Calculated properties

| Formula | Space group | Theory | Tuned share of exact exchange at short range [%] | Spread of the Wannier function that it's tuned on [Å²] |
|---|---|---|---|---|
| AgBiP2Se6 | R-3 | an optimally tuned hybrid (PBE-based) | 28.3 | 2.49 |
| cubic Zn4SeS3 | P-43m, no. 215 | an optimally tuned hybrid (PBE-based) | 30.9 | 2.01 |